Calculated properties

Q: What does r2SCAN+rVV10 give for Ta3In (No. 123)?
A: The unit cell volume (Z = 1) is 74.04 Å³.

Task: estimate the EAM (force field) result for PtAu3 (No. 139).
Answer: conventional cell volume (Z = 4) 275.8 Å³

Task: estimate the PBE+U result for RbCdFeF6 (No. 74).
Answer: unit-cell volume 635.4 Å³ and number of formula units Z 4

Task: estimate the r2SCAN result for KScS2 (R-3m).
Answer: cell volume (hexagonal axes) 276.0 Å³ and number of formula units Z 3

Task: estimate the r2SCAN result for Pd13Ge2 (No. 2).
Answer: unit cell volume 224.1 Å³, number of formula units Z 1 and volume per atom 14.94 Å³

Q: What does r2SCAN+rVV10 give for IrSbTe4 (Pc)?
A: The unit-cell volume is 664.3 Å³ and the number of formula units Z is 4.

Task: estimate the r2SCAN result for LiAgZrSe3 (No. 11).
Answer: unit cell volume 276.7 Å³, number of formula units Z 2 and volume per atom 23.06 Å³

Task: estimate the MACE-MPA-0+D3(BJ) (machine-learned potential) result for KAlTe2 (P42/m).
Answer: unit cell volume 361.8 Å³ and number of atoms in the cell 8

Task: estimate the TPSS result for ScInN2 (R-3m).
Answer: unit cell volume (hexagonal axes, 12 atoms) 146.1 Å³ and volume per atom 12.17 Å³

Task: estimate the PET-MAD-S 1.6+D3(BJ) (machine-learned potential) result for ZnSb2Se (No. 160).
Answer: unit cell volume (hexagonal axes, Z = 3) 339.5 Å³

Task: estimate the PET-MAD-S 1.6 (machine-learned potential) result for Pt2Sn5 (R-3m).
Answer: unit cell volume (hexagonal axes, Z = 3) 503.3 Å³

Q: What does r2SCAN+rVV10 give for CsAlTe2 (No. 15)?
A: The unit cell volume is 639.7 Å³ and the number of atoms in the cell is 16.

Q: What does r2SCAN+rVV10 give for Sr4GeAs4 (P-43n)?
A: The cell volume V (Z = 8) is 2089 Å³.

Task: estimate the r2SCAN result for NbMn3Ga2C2 (No. 156).
Answer: unit cell volume 98.56 Å³, number of atoms in the cell 8 and volume per atom 12.32 Å³

Task: estimate the PET-OMAD-S (machine-learned potential) result for SrLa (No. 123).
Answer: volume of the conventional unit cell 82.64 Å³ and number of atoms in the cell 2

Task: estimate the r2SCAN result for lithium oxide (Li2O) (No. 136).
Answer: volume of the conventional unit cell (6 atoms) 56.16 Å³

Q: What does PBEsol give for MgLa2Co2 (No. 127)?
A: The unit cell volume is 211.6 Å³, the number of formula units Z is 2 and the volume per atom is 21.16 Å³.

Task: estimate the SevenNet-0 (machine-learned potential) result for Mg2ZrPt4Ge (P4/mmm).
Answer: cell volume V 132.5 Å³ and number of atoms in the cell 8

Task: estimate the r2SCAN+rVV10 result for KMn2AsS (No. 107).
Answer: conventional cell volume (Z = 2) 222.4 Å³

Task: estimate the BEEF-vdW result for TaNbN (No. 129).
Answer: volume of the unit cell 79.77 Å³, number of atoms in the cell 6 and volume per atom 13.30 Å³

Task: estimate the PBEsol result for YWN3 (No. 12).
Answer: conventional cell volume (20 atoms) 282.4 Å³ and volume per atom 14.12 Å³

Q: What does WC give for CaIrO3-type magnesium metasilicate?
A: The unit cell volume (20 atoms) is 165.5 Å³.

Q: What does LDA give for indium monoselenide (InSe) (No. 140)?
A: The unit cell volume (Z = 8) is 411.6 Å³ and the volume per atom is 25.72 Å³.

Q: What does PET-OMat-S (machine-learned potential) give for Nb2Co (No. 140)?
A: The cell volume is 188.3 Å³ and the number of formula units Z is 4.